DFT results

At the r²SCAN level, Au<sub>4</sub>CuGa<sub>3</sub>Y<sub>2</sub> (P-4m2) shows an interband ε2 (0.5 eV) of 87, an interband ε2 (0.75 eV) of 47, an interband ε2 (1 eV) of 32, an interband ε2 (1.25 eV) of 23, an interband ε2 (1.5 eV) of 19 and an interband ε2 (2 eV) of 9.1.
At the r²SCAN level, NbRu<sub>2</sub>Zn (Fm-3m) shows an interband ε2 (3 eV) of 48 and an interband ε2 (5 eV) of 12.
According to r²SCAN, CaYAu5Ga2 (P4/mmm) has an interband ε2 (3 eV) of 9.3 and an interband ε2 (5 eV) of 5.3.
At the r²SCAN level, Pt<sub>15</sub>SbZn<sub>4</sub> (P4/mmm) shows an interband ε2 (3 eV) of 17 and an interband ε2 (5 eV) of 6.2.
At the r²SCAN level, GeSb<sub>3</sub>Zr<sub>5</sub> (P6<sub>3</sub>/mcm) shows an interband ε2 (0.5 eV) of 59, an interband ε2 (0.75 eV) of 47, an interband ε2 (1 eV) of 40, an interband ε2 (1.25 eV) of 43, an interband ε2 (1.5 eV) of 32 and an interband ε2 (2 eV) of 17.
At the r²SCAN level, Sc2ZrRh (P4/mmm) shows an interband ε2 (0.5 eV) of 113, an interband ε2 (0.75 eV) of 42, an interband ε2 (1 eV) of 30, an interband ε2 (1.25 eV) of 26, an interband ε2 (1.5 eV) of 20 and an interband ε2 (2 eV) of 19.
According to r²SCAN, AuIn<sub>3</sub>Pd<sub>2</sub>Y<sub>3</sub> (P-62m) has an interband ε2 (0.5 eV) of 18, an interband ε2 (0.75 eV) of 15, an interband ε2 (1 eV) of 20, an interband ε2 (1.25 eV) of 35, an interband ε2 (1.5 eV) of 30 and an interband ε2 (2 eV) of 22.
At the r²SCAN level, Ca2MgPt2 (Immm) shows an interband ε2 (0.5 eV) of 19, an interband ε2 (0.75 eV) of 25, an interband ε2 (1 eV) of 22, an interband ε2 (1.25 eV) of 12, an interband ε2 (1.5 eV) of 13 and an interband ε2 (2 eV) of 9.8.
According to r²SCAN, CoFe<sub>2</sub>GaN (P4/mmm) has an interband ε2 (0.5 eV) of 38, an interband ε2 (0.75 eV) of 44, an interband ε2 (1 eV) of 37, an interband ε2 (1.25 eV) of 24, an interband ε2 (1.5 eV) of 21 and an interband ε2 (2 eV) of 15.
According to r²SCAN, CuHfPSi (P4/nmm) has an interband ε2 (0.5 eV) of 29, an interband ε2 (0.75 eV) of 32, an interband ε2 (1 eV) of 26, an interband ε2 (1.25 eV) of 20, an interband ε2 (1.5 eV) of 19 and an interband ε2 (2 eV) of 17.
At the r²SCAN level, Ga<sub>5</sub>RuY (P4/mmm) shows an interband ε2 (0.5 eV) of 54, an interband ε2 (0.75 eV) of 34, an interband ε2 (1 eV) of 21, an interband ε2 (1.25 eV) of 25, an interband ε2 (1.5 eV) of 26 and an interband ε2 (2 eV) of 17.
According to r²SCAN, Ta<sub>3</sub>W<sub>5</sub> (P4/mmm) has an interband ε2 (3 eV) of 19 and an interband ε2 (5 eV) of 19.